Calculated properties

With r2SCAN+rVV10, we obtain for ZrMo2(110) on an yttrium niobate (010) substrate (remark: this method failed a lab check: work of separation) a work of separation W_sep of 1.96 J/m².
With r2SCAN+rVV10, we obtain for La4Ti3O12(0001) on a tungsten diselenide (0001) substrate a work of separation W_sep of 0.50 J/m², a d_min (film–substrate) of 3.22 Å and an interfacial dipole of -0.28 eV.
With r2SCAN+rVV10, we obtain for F-43m ScAuSn(110) on Cc Cu2SnS3(010) a work of separation W_sep of 1.57 J/m², a d_min (film–substrate) of 2.48 Å and an interfacial dipole of -0.58 eV.
Calculations on Ba3Nb2O8(0001) on a t-HfO2(101) substrate with r2SCAN+rVV10 yield a work of separation W_sep of 0.89 J/m², a d_min (film–substrate) of 2.08 Å and an interfacial dipole of -3.43 eV.
Calculations on iridium(110) on a NbIr(110) substrate with r2SCAN+rVV10 yield a work of separation W_sep of 6.19 J/m², a d_min (film–substrate) of 2.47 Å and a contact potential across the interface of 0.466 eV.
With r2SCAN+rVV10, we obtain for titanium(0001) on a manganese phosphorus trisulfide (001) substrate (remark: this method failed a lab check: work of separation) a work of separation W_sep of 4.22 J/m².
With r2SCAN+rVV10, we obtain for LaPd3(111) on a Ba2HfS4(001) substrate (remark: this method failed a lab check: work of separation) a work of separation W_sep of 1.08 J/m².
Calculations on C2/m Al2O3(100) on P21/m HfSe3(001) with r2SCAN+rVV10 yield a work of separation W_sep of 0.348 J/m², a d_min (film–substrate) of 3.24 Å and an interfacial dipole of 0.237 eV.
With r2SCAN+rVV10, we obtain for strontium hydride bromide (001) on an OsAl2(001) substrate a work of separation W_sep of 0.41 J/m², a d_min (film–substrate) of 2.78 Å and an interfacial dipole of -0.01 eV.
Calculations on Cr3C(011) on a scandium(III) selenide (001) substrate with r2SCAN+rVV10 (remark: this method failed a lab check: work of separation) yield a work of separation W_sep of 2.02 J/m².
With r2SCAN+rVV10, we obtain for strontium bismuth tantalate (100) on a silver zinc tin sulfide (001) substrate a work of separation W_sep of 0.51 J/m², a d_min (film–substrate) of 2.49 Å and an interfacial dipole of 0.28 eV.
With r2SCAN+rVV10, we obtain for Nb(110) on HfC(001) (rock salt structure) a work of separation W_sep of 3.28 J/m², a W_adh (upper limit 2 × metal surface energy) of 3.28 J/m², a Young's contact angle of 71 ° and an interfacial separation of 1.96 Å.
Calculations on strontium fluoride (111) on a calcium selenide (100) substrate with r2SCAN+rVV10 yield a work of separation W_sep of 0.47 J/m², a d_min (film–substrate) of 2.25 Å and an interfacial dipole of -0.77 eV.
Calculations on neodymium oxytelluride (101) on a gallium arsenide (111)A substrate, lattice match 3 with r2SCAN+rVV10 yield a work of separation W_sep of 0.966 J/m², a d_min (film–substrate) of 2.00 Å and an interfacial dipole of -2.17 eV.
Calculations on lithium hydroxide (001) on a strontium metasilicate (11-1) substrate with r2SCAN+rVV10 yield a work of separation W_sep of 0.558 J/m², a d_min (film–substrate) of 1.69 Å and an interfacial dipole of -2.04 eV.
With r2SCAN+rVV10, we obtain for niobium triselenide (10-2) on a copper(100) substrate, lattice match 3 a work of separation W_sep of 1.24 J/m², a d_min (film–substrate) of 2.37 Å and a contact potential across the interface of -0.0629 eV.
Calculations on Ia-3 Dy2O3(110) on P63/mmc LiO(11-20) with r2SCAN+rVV10 yield a work of separation W_sep of 1.53 J/m², a d_min (film–substrate) of 1.82 Å and an interfacial dipole of -0.08 eV.
With r2SCAN+rVV10, we obtain for Fm-3m ScS(100) on I41/amd Mg2NF(001) (remark: this method failed a lab check: work of separation) a work of separation W_sep of 0.61 J/m².
Calculations on Pn-3m SiC2N4(110) on Pn-3m Ag2O(110) with r2SCAN+rVV10 yield a work of separation W_sep of 0.26 J/m², a d_min (film–substrate) of 2.23 Å and an interfacial dipole of 0.88 eV.
Calculations on lithium(110) on a cobalt aluminide (111) substrate, lattice match 4 with r2SCAN+rVV10 yield a work of separation W_sep of 2.47 J/m², a d_min (film–substrate) of 2.38 Å and a contact potential across the interface of -1.23 eV.
Calculations on copper germanium telluride (010) on a cubic germanium telluride (110) substrate with r2SCAN+rVV10 (remark: this method failed a lab check: work of separation) yield a work of separation W_sep of 0.68 J/m².
Calculations on Pm-3m YZn(110) on I41/amd ScVO4(110) with r2SCAN+rVV10 (remark: this method failed a lab check: work of separation) yield a work of separation W_sep of 1.99 J/m².
Calculations on iron monoboride (210) on a tin(110) substrate with r2SCAN+rVV10 yield a work of separation W_sep of 1.79 J/m², a d_min (film–substrate) of 2.43 Å and a contact potential across the interface of 0.537 eV.
Calculations on P63/mmc Zn(0001) on P63/mmc Ti2AlN(0001) with r2SCAN+rVV10 yield a work of separation W_sep of 3.33 J/m², a d_min (film–substrate) of 2.57 Å and a contact potential across the interface of -0.627 eV.